Computed values

- Ga2AgCu2Sc (No. 164): r2SCAN formation enthalpy -0.3 eV per atom
- Cr2MnCo (Pmmm): r2SCAN formation enthalpy 0.0 eV per atom
- TiCo2AsP (P3m1), 1 + 1 superlattice: r2SCAN formation enthalpy -0.6 eV per atom
- Ca2RuO5 (P212121): r2SCAN formation enthalpy -2.2 eV per atom
- Ga4Cu4Hf3 (No. 71): r2SCAN formation enthalpy -0.4 eV per atom
- Zn13Sr (No. 226): r2SCAN formation enthalpy -0.2 eV per atom
- Li3Rb3Sb2 (No. 166): r²SCAN+rVV10 formation enthalpy -0.6 eV per atom
- Cu2CdSe4 (I41/a): SevenNet-l3i5 (machine-learned potential) (remark: doubtful: it relaxed to a cell whose proportions differ from the given one's by over 8%) formation enthalpy -0.1 eV per atom